Crystal; Space group; Case; Method; Result
Sn2Ni2NbSc; R3m; -; r2SCAN; "rms displacement along one axis at 298 K (Sc) 0.071 Å; rms displacement along one axis at 298 K (Nb) 0.062 Å; rms displacement along one axis at 298 K (Ni) 0.067 Å; rms displacement along one axis at 298 K (Sn) 0.066 Å"
Ba2YO3F; P4/nmm; -; r2SCAN; "electrons per atom (filled shells, F 2p) 5.8; band centre from the valence band top (filled shells, F 2p) -3.67 eV"
Zn7Co5Zr; Imm2; -; r2SCAN; "states at the Fermi level per eV per atom of its element (Zr 4d) 0.89; states at the Fermi level per eV per atom of its element (Co 3d) 0.66; states at the Fermi level per eV per atom of its element (Zn 3d) 0.011"
CdZnGeSe4; I-4; -; r2SCAN; volume 26.6 Å³ per atom
gallium monoxide (GaO); Immm; -; HSE06; calculated smallest direct gap 3.074 eV
D022 Ni3V; -; -; PET-OMATPES (a learned potential that was trained on r2SCAN), at its own relaxed structure and not DFT's; formation energy -0.22 eV per atom
MgRhCu2; I-4m2; -; r2SCAN; "mean Bader basin volume (Mg) 5.1 Å³; mean Bader basin volume (Rh) 20.2 Å³; mean Bader basin volume (Cu) 13.9 Å³"
In2PtNi3Y2; P3m1; -; r2SCAN; states at the Fermi level 0.67 per eV per atom
Bi2Au4Ba; I4/mmm; -; r2SCAN+rVV10; "states at the Fermi level per eV per atom of its element (Ba 5d) 0.43; states at the Fermi level per eV per atom of its element (Au 5d) 0.077; states at the Fermi level per eV per atom of its element (Bi 6s) 0.040; states at the Fermi level per eV per atom of its element (Bi 6p) 0.46"
Sr23Hf4SnO32; Cmmm; -; r2SCAN; electronic permittivity by r2SCAN 3.51
CsAuI4O12; C2; -; r2SCAN; "mean Bader charge (Cs) 0.91 e; mean Bader charge (Au) 1.27 e; mean Bader charge (I) 2.67 e; mean Bader charge (O) -1.07 e"
Ca3Pt2Ga2; Pbcm; -; r2SCAN; formation energy -0.94 eV per atom
Ga3CoTi4; P4/mmm; -; r2SCAN; "mean Bader basin volume (Ti) 11.4 Å³; mean Bader basin volume (Co) 16.3 Å³; mean Bader basin volume (Ga) 19.2 Å³"
PuSrRbCl6; P-31c; -; r2SCAN+rVV10 shifted to the HSE06 gap; "refractive index at long wavelengths 1.58; electronic permittivity 2.49; refractive index at 589 nm 1.59; birefringence at long wavelengths 0.026; birefringence at 589 nm 0.027; Abbe number 55"
Sc0.25Al0.75F3; R-3c; random substitutional alloy; HSE06; calculated band gap with spin-orbit coupling 9.11 eV
Bi3Ni4Y4Sb5; P-4m2; -; r2SCAN; "permittivity at 633 nm (ε1) 0.34; permittivity at 633 nm (ε2) 9.9"